Calculated properties

Calculations on As2Ga4NP in I-42m with r2SCAN yield a volume of the unit cell (16 atoms) of 300.4 Å³ and a volume per atom of 18.78 Å³.